revTPSS gives C15 Co2Nb a volume of the unit cell (Z = 8) of 294.7 Å³ and a volume per atom of 12.28 Å³. SOGGA predicts that B2C2Mg in Pnnm has a unit-cell volume of 90.95 Å³ and a number of formula units Z of 2. r2SCAN+D3(BJ)-ATM gives BeTe3Zn2 in Imm2 a volume of the conventional unit cell (12 atoms) of 313.1 Å³. r2SCAN gives Be4KP3 in R-3m a cell volume V (hexagonal axes) of 375.4 Å³, a number of atoms in the cell of 24 and a volume per atom of 15.64 Å³. LAK predicts that CuRu7 in Fm-3m has a unit cell volume (Z = 4) of 447.3 Å³. r2SCAN gives LiNbTcN3 in P63mc a unit-cell volume of 118.6 Å³ and a number of formula units Z of 2. r2SCAN predicts that Zn3CrN4 in Pmn21 has a unit cell volume (16 atoms) of 180.5 Å³ and a volume per atom of 11.28 Å³. r2SCAN gives Ti3GaB2 in Pmm2 a conventional cell volume (Z = 2) of 146.9 Å³.